PdSe₂O₅ (space group C2/c, No. 15) was studied in r2SCAN+rVV10, where its unit cell volume (32 atoms) equals 458.9 Å³. Na2SiO3 (space group Cmc21) was studied in r2SCAN+D4, where its unit cell volume (24 atoms) equals 303.1 Å³ and its volume per atom equals 12.63 Å³. the samarium nickel silicide Sm₃NiSi₂ (space group Pnma, No. 62) was studied in r2SCAN meta-GGA, where its unit cell volume (Z = 4) equals 556.6 Å³. LiIrTe2 (space group P-3m1) was studied in DFT-LDA, where its unit cell volume (Z = 1) equals 83.38 Å³ and its volume per atom equals 20.85 Å³. Hg₂Cd₂S₃Te (space group Pm, No. 6) was studied in r2SCAN meta-GGA, where its unit cell volume (8 atoms) equals 223.2 Å³ and its volume per atom equals 27.90 Å³. the tantalum carbide Ta₃C₂ (space group R-3c, No. 167) was studied in SCAN+rVV10, where its unit cell volume (hexagonal axes, 30 atoms) equals 377.7 Å³ and its volume per atom equals 12.59 Å³. Within r2SCAN meta-GGA, the lithium cobalt nickel silicide Li₅CoNi₂Si₄ (space group P-3m1, No. 164) is found to have a unit cell volume of 143.2 Å³ and a number of formula units Z of 1. the ruthenium iridium oxide Ru₂IrO₆ (space group P-3m1, No. 164) was studied in MACE-MPA-0 (machine-learned potential), where its unit cell volume (9 atoms) equals 88.23 Å³. Within SevenNet-0+D3(BJ) (machine-learned potential), scheelite-type ScVO4 (space group I41/a) is found to have a unit cell volume (24 atoms) of 254.5 Å³. Within PET-OMAD-S (machine-learned potential), Zn3Hg3Se5Te (space group P3m1) is found to have a unit cell volume (12 atoms) of 316.1 Å³. Sn₃Ag₃Y₃SrBa₂ (space group Imm2, No. 44) was studied in HSE12, where its unit cell volume equals 712.2 Å³ and its number of atoms in the cell equals 24. chalcopyrite InCuSe₂ was studied in r2SCAN+D3(BJ)-ATM, where its unit cell volume equals 388.2 Å³ and its number of formula units Z equals 4. SnCa₂PBr₃ (space group P4/mmm, No. 123) was studied in SevenNet-l3i5 (machine-learned potential), where its unit cell volume equals 206.9 Å³, its number of formula units Z equals 1 and its volume per atom equals 29.55 Å³. Within r2SCAN meta-GGA, FeNaSiF₇ (space group Imma, No. 74) is found to have a unit cell volume (40 atoms) of 535.2 Å³ and a volume per atom of 13.38 Å³. BaScAgSe3 (space group Cmcm) was studied in PET-OMAD-S (machine-learned potential), where its unit cell volume equals 588.0 Å³ and its number of atoms in the cell equals 24. Hg₅S₃SeTe (space group R3m, No. 160) was studied in CHGNet 0.3.0 (machine-learned potential), where its unit cell volume (hexagonal axes) equals 878.2 Å³, its number of formula units Z equals 3 and its volume per atom equals 29.27 Å³. Within r2SCAN meta-GGA, the cadmium barium phosphide Cd₂BaP₂ (space group I4/mmm, No. 139) is found to have a unit cell volume of 249.9 Å³, a number of formula units Z of 2 and a volume per atom of 24.99 Å³. AsSb (space group P2₁/m, No. 11) was studied in r2SCAN+D3(BJ), where its unit cell volume (Z = 2) equals 118.0 Å³. Within DFT-LDA, B₅P₂AsSb₂ (space group R3m, No. 160) is found to have a unit cell volume (hexagonal axes, 30 atoms) of 423.9 Å³. Within PET-MAD-S 1.6 (machine-learned potential), umangite (Cu₃Se₂) is found to have a unit cell volume (Z = 2) of 173.4 Å³. Within r2SCAN meta-GGA, the nickel iridium phosphide NiIrP (space group P4/nmm, No. 129) is found to have a unit cell volume of 78.96 Å³ and a number of atoms in the cell of 6. Within optB86b-vdW, antifluorite Be₂C is found to have a unit cell volume of 80.88 Å³ and a number of formula units Z of 4. Within r2SCAN+rVV10, TlCs₂IBr₂ (space group I4/mmm, No. 139) is found to have a unit cell volume (12 atoms) of 543.0 Å³ and a volume per atom of 45.25 Å³. Within r2SCAN+rVV10, La3CBi (space group Pm-3m) is found to have a unit cell volume (5 atoms) of 140.6 Å³ and a volume per atom of 28.11 Å³.